Formula  Space group  Method  Result  measured
InAlBP3  #8  PET-OMAD-S (machine-learned potential)  lowest optical phonon at the zone centre (negative if imaginary) 93.02 cm⁻¹; mean linear thermal expansion coefficient at 300 K 4.031 10⁻⁶/K; mean Grüneisen parameter at 300 K 0.607; heat capacity at constant pressure at 300 K 120.66 J/(mol K); entropy at 298.15 K 133.74 J/(mol K)  -
VPt  P4/mmm  PET-OMAD-S (machine-learned potential)  lowest optical phonon at the zone centre (negative if imaginary) 176.1 cm⁻¹; mean linear thermal expansion coefficient at 300 K 7.914 10⁻⁶/K; thermal expansion coefficient across the c axis at 300 K 7.179 10⁻⁶/K; thermal expansion coefficient along the c axis at 300 K 9.382 10⁻⁶/K; mean Grüneisen parameter at 300 K 2.145; heat capacity at constant pressure at 300 K 47.30 J/(mol K)  -
V6PtSi  Pm-3  DFT-r2SCAN  lowest optical phonon at the zone centre (negative if imaginary) 153.4 cm⁻¹; mean linear thermal expansion coefficient at 300 K 7.175 10⁻⁶/K; mean Grüneisen parameter at 300 K 1.691; heat capacity at constant pressure at 300 K 183.36 J/(mol K); entropy at 298.15 K 214.24 J/(mol K)  -
AuPt2  #164  PET-OMAD-S (machine-learned potential)  lowest optical phonon at the zone centre (negative if imaginary) 60.39 cm⁻¹; mean linear thermal expansion coefficient at 300 K 9.627 10⁻⁶/K; thermal expansion coefficient across the c axis at 300 K 7.840 10⁻⁶/K; thermal expansion coefficient along the c axis at 300 K 13.20 10⁻⁶/K; mean Grüneisen parameter at 300 K 2.561; heat capacity at constant pressure at 300 K 74.46 J/(mol K)  -
V3Cr  #225  DFT-r2SCAN  lowest optical phonon at the zone centre (negative if imaginary) 243.8 cm⁻¹; mean linear thermal expansion coefficient at 300 K 7.805 10⁻⁶/K; mean Grüneisen parameter at 300 K 1.616; heat capacity at constant pressure at 300 K 95.72 J/(mol K); entropy at 298.15 K 108.56 J/(mol K)  -
ScAgTe2  #164  DFT-r2SCAN  lowest optical phonon at the zone centre (negative if imaginary) 52.42 cm⁻¹; mean linear thermal expansion coefficient at 300 K 20.52 10⁻⁶/K; thermal expansion coefficient across the c axis at 300 K 17.17 10⁻⁶/K; thermal expansion coefficient along the c axis at 300 K 27.23 10⁻⁶/K; mean Grüneisen parameter at 300 K 2.281; heat capacity at constant pressure at 300 K 101.20 J/(mol K)  -
Hf2TaAlC4  #47  DFT-PBEsol  lowest optical phonon at the zone centre (negative if imaginary) 71.27 cm⁻¹; mean linear thermal expansion coefficient at 300 K 7.361 10⁻⁶/K; mean Grüneisen parameter at 300 K 2.023; heat capacity at constant pressure at 300 K 152.00 J/(mol K); entropy at 298.15 K 154.24 J/(mol K)  -
rhombohedral BaTiO3  -  DFT-PBEsol  lowest optical phonon at the zone centre (negative if imaginary) 163.3 cm⁻¹; thermal expansion coefficient across the c axis at 300 K 7.539 10⁻⁶/K; heat capacity at constant pressure at 300 K 101.95 J/(mol K); entropy at 298.15 K 107.50 J/(mol K)  BaTiO3 (P4mm): linear thermal expansion coefficient 15.7 10⁻⁶/K (single crystal, in the basal plane, 277 to 293 K), heat capacity 100 J/(mol K), standard entropy 107.9 J/(mol K) (298 K)